Simulation summary

According to r2SCAN+rVV10, TeCl (#12) has an energy above the ground-state hull of 29 meV per atom, a cohesive energy Ec of 2.40 eV per atom, a volumetric mass density of 4.61 g cm⁻³ and a formation energy per atom including spin-orbit coupling of -0.484 eV per atom.
According to r2SCAN, lithium pyrophosphate (Li₄P₂O₇) (#15) has an energy above the ground-state hull of 0.0 meV per atom, a cohesive energy Ec of 5.07 eV per atom and a volumetric mass density of 2.33 g cm⁻³.
At the r2SCAN+U level, CoSc₂O₄ (#227) shows an energy above the ground-state hull of 35 meV per atom and a volumetric mass density of 4.22 g cm⁻³.
According to r2SCAN+U, Tl2BaWF8 (P-1) has an energy above the ground-state hull of 50 meV per atom and a volumetric mass density of 6.45 g cm⁻³.
At the r2SCAN level, CsTlPbF6 (P312) shows an energy above the ground-state hull of 64 meV per atom, a cohesive energy Ec of 3.61 eV per atom, a volumetric mass density of 5.17 g cm⁻³ and a formation energy per atom including spin-orbit coupling of -2.347 eV per atom.
At the r2SCAN level, Cu₃Mg₂SbO₆ (#167) shows an energy above the ground-state hull of 0.0 meV per atom, a cohesive energy Ec of 4.59 eV per atom, a volumetric mass density of 5.34 g cm⁻³ and a formation energy per atom including spin-orbit coupling of -1.696 eV per atom.
At the r2SCAN+rVV10 level, AgMg₃Cl₈ (#12) shows an energy above the ground-state hull of 18 meV per atom, a cohesive energy Ec of 3.39 eV per atom and a volumetric mass density of 2.86 g cm⁻³.
At the r2SCAN level, Rb2PbSnO4 (Pmn21) shows an energy above the ground-state hull of 77 meV per atom, a cohesive energy Ec of 3.92 eV per atom, a volumetric mass density of 5.33 g cm⁻³ and a formation energy per atom including spin-orbit coupling of -1.524 eV per atom.
At the r2SCAN level, LiCa3Sb2H (Pnma) shows an energy above the ground-state hull of 4 meV per atom, a cohesive energy Ec of 3.27 eV per atom, a volumetric mass density of 3.66 g cm⁻³ and a formation energy per atom including spin-orbit coupling of -1.086 eV per atom.
At the r2SCAN+rVV10 level, lead(II) oxide (PbO) (#64) shows an energy above the ground-state hull of 35 meV per atom, a cohesive energy Ec of 4.21 eV per atom, a volumetric mass density of 9.91 g cm⁻³ and a formation energy per atom including spin-orbit coupling of -1.116 eV per atom. Experiment gives PbO (litharge, P4/nmm) a formation enthalpy of -219.4 kJ/mol (298.15 K). Experiment gives PbO (phase not stated) a cohesive energy of 661.5 kJ/mol (standard enthalpy of atomisation at 298 K) and a density of 9.25 g/cm³ (powder).
At the r2SCAN+rVV10 level, Gd₂H₂Br₃Cl (#156) shows an energy above the ground-state hull of 0.0 meV per atom, a cohesive energy Ec of 4.20 eV per atom and a volumetric mass density of 5.60 g cm⁻³.
According to r2SCAN+rVV10, CmCl5 (P-1) has an energy above the ground-state hull of 88 meV per atom, a cohesive energy Ec of 3.52 eV per atom, a volumetric mass density of 4.00 g cm⁻³, a net magnetisation of 0.00 μB per formula unit and a formation energy per atom including spin-orbit coupling of -1.721 eV per atom.
According to r2SCAN, Ra₃In₂UO₉ (#164) has an energy above the ground-state hull of 0.0 meV per atom, a cohesive energy Ec of 5.46 eV per atom, a volumetric mass density of 8.95 g cm⁻³ and a formation energy per atom including spin-orbit coupling of -2.793 eV per atom.
According to r2SCAN, CaZnTeO5 (C2/c) has an energy above the ground-state hull of 22 meV per atom, a cohesive energy Ec of 4.40 eV per atom, a volumetric mass density of 5.02 g cm⁻³ and a formation energy per atom including spin-orbit coupling of -1.888 eV per atom.
At the r2SCAN+rVV10 level, TlCuTiTe₃ (#11) shows an energy above the ground-state hull of 0.0 meV per atom, a cohesive energy Ec of 3.70 eV per atom, a volumetric mass density of 7.16 g cm⁻³ and a formation energy per atom including spin-orbit coupling of -0.519 eV per atom.
At the r2SCAN level, NaBiSi₂O₆ (#15) shows an energy above the ground-state hull of 20 meV per atom, a cohesive energy Ec of 5.44 eV per atom, a volumetric mass density of 5.06 g cm⁻³ and a formation energy per atom including spin-orbit coupling of -2.421 eV per atom.
According to r2SCAN+rVV10, RbCd₂InBr₆ (#15) has an energy above the ground-state hull of 74 meV per atom, a cohesive energy Ec of 2.62 eV per atom and a volumetric mass density of 4.45 g cm⁻³.
According to r2SCAN, SrBiCuS₃ (#11) has an energy above the ground-state hull of 15 meV per atom, a cohesive energy Ec of 3.86 eV per atom, a volumetric mass density of 5.32 g cm⁻³ and a formation energy per atom including spin-orbit coupling of -0.992 eV per atom.
According to r2SCAN, Ta₉O₂₁(PO₄) (#82) has an energy above the ground-state hull of 0.0 meV per atom, a cohesive energy Ec of 7.22 eV per atom, a volumetric mass density of 7.32 g cm⁻³ and a formation energy per atom including spin-orbit coupling of -3.040 eV per atom.
At the r2SCAN level, CaCuO2 (P4/mmm) shows an energy above the ground-state hull of 8 meV per atom, a cohesive energy Ec of 4.92 eV per atom and a volumetric mass density of 4.84 g cm⁻³.
According to r2SCAN, SrGeOsO6 (C2) has an energy above the ground-state hull of 14 meV per atom, a cohesive energy Ec of 5.30 eV per atom, a volumetric mass density of 6.14 g cm⁻³ and a formation energy per atom including spin-orbit coupling of -1.878 eV per atom.
According to r2SCAN+rVV10, C₇H₆N₂S (#11) has an energy above the ground-state hull of 147 meV per atom, a cohesive energy Ec of 5.09 eV per atom and a volumetric mass density of 1.52 g cm⁻³.
According to r2SCAN, NaMg(SO₄)F (#15) has an energy above the ground-state hull of 0.0 meV per atom, a cohesive energy Ec of 4.64 eV per atom and a volumetric mass density of 2.95 g cm⁻³.
According to r2SCAN+rVV10, C₁₈H₁₄N₄O₆Zn (#2) has an energy above the ground-state hull of 294 meV per atom, a cohesive energy Ec of 5.10 eV per atom and a volumetric mass density of 1.87 g cm⁻³.